Cd3IrAu2 in P4/mmm by BEEF-vdW → volume of the unit cell 114.9 Å³, number of formula units Z 1, volume per atom 19.15 Å³
YMn3CoB in No. 191 by DFT-r2SCAN → conventional cell volume 170.0 Å³, number of atoms in the cell 12, volume per atom 14.17 Å³
HfZrC2 in No. 141 by DFT-r2SCAN → cell volume 204.5 Å³, number of atoms in the cell 16
MgGaB2C2 in Pmm2 by DFT-PBEsol → unit cell volume (Z = 1) 63.77 Å³
Pt2AlGaGe2 in P-4m2 by MS-B86bl → cell volume 105.0 Å³, number of formula units Z 1
MgZr16HgC8Te6 in No. 174 by DFT-r2SCAN → unit cell volume 1754 Å³, number of atoms in the cell 96
PtHf in P4/mmm by DFT-PBEsol → unit cell volume (Z = 1) 35.21 Å³
KNaSb2O4 in No. 5 by DFT-PBEsol → unit-cell volume (16 atoms) 284.4 Å³, volume per atom 17.78 Å³
MnFePd6 in No. 225 by DFT-PBEsol → unit cell volume (Z = 4) 454.7 Å³
GeSe in No. 87 by rVV10 → unit cell volume (16 atoms) 466.7 Å³
CdAlBiTe in No. 8 by HISS → volume of the conventional unit cell (Z = 2) 263.7 Å³
Ta2O5 in No. 8 by DFT-r2SCAN → unit cell volume (42 atoms) 540.0 Å³, volume per atom 12.86 Å³
CsNa(IO3)2 in No. 146 by DFT-r2SCAN → conventional cell volume (hexagonal axes) 564.9 Å³, number of formula units Z 3
B2 MnNi by SevenNet-l3i5 (machine-learned potential) (remark: not the ground state) → unit-cell volume (2 atoms) 24.83 Å³
HfWMo2Te8 in C2 by vdW-DF → cell volume V (24 atoms) 719.5 Å³
Sc4GaAlN6 in No. 12 by DFT-PBE → unit cell volume 256.5 Å³, number of atoms in the cell 24
TiTa3N4 in No. 221 by DFT-r2SCAN → cell volume (8 atoms) 82.88 Å³
PtHf2N2Br4 in C2/m by r2SCAN+rVV10 → volume of the unit cell 415.4 Å³, number of atoms in the cell 18
GeO2 in Ama2 by DFT-r2SCAN → cell volume 391.0 Å³, number of atoms in the cell 24
Ir2CoGe4 in No. 12 by DFT-r2SCAN → conventional cell volume 228.2 Å³, number of formula units Z 2, volume per atom 16.30 Å³
Ca3Al2O6 in No. 148 by DFT-r2SCAN → unit cell volume (hexagonal axes) 1357 Å³, number of atoms in the cell 99
Mg3Y3PdSi2 in No. 189 by optB86b-vdW → unit cell volume 190.3 Å³, number of formula units Z 1
C11H14CuN4O7 in P-1 by r2SCAN+rVV10 → volume of the unit cell (74 atoms) 651.2 Å³
CrZn16Sn15Sb16As16 in No. 1 by r2SCAN+rVV10 → volume of the unit cell (Z = 1) 1769 Å³